First-principles data

crystal; symmetry; case; functional; cleavage energy [J/m2]
ordered Hf₀.₅Zr₀.₅Se₂; C2/m; nanosheet, N = 2 layers; PET-OMat-S+D3(BJ) (machine-learned potential); 0.5
MoSSe; P6₃mc; nanosheet, N = 2 layers; PBE+D3(BJ); 0.6